Simulation summary

Within PET-MAD-S 1.6 (machine-learned potential), Ga2BiSb (space group Pmm2) is found to have an energy relative to the P-4m2 ordering with 17% unlike pairs of 2.619 meV atom⁻¹.